Calculated properties

Within DFT (r2SCAN), the (010) surface of SrLaNiO4 (Cmcm) (remark: on (010), O next to La, H to O) is found to have an energy of H2O's fragments side by side in r2SCAN of -1.42 eV.